| crystal | symmetry | method | result |
|---|---|---|---|
| La2RuGe3 | #69 | r²SCAN | energy above the convex hull 67 meV per atom; crystal binding energy relative to isolated atoms 5.06 eV/atom; electronic density of states at the Fermi level N(EF) 0.65 per eV per atom; bare Sommerfeld coefficient 9.24 mJ/(mol K²); volumetric mass density 7.17 g/cm^3 |
| CeCuSb2 | #129 | r²SCAN | energy above the convex hull 0.0 meV per atom; crystal binding energy relative to isolated atoms 4.02 eV/atom; electronic density of states at the Fermi level N(EF) 0.48 per eV per atom; bare Sommerfeld coefficient 4.52 mJ/(mol K²); volumetric mass density 7.65 g/cm^3; formation energy with SOC -0.779 eV/atom |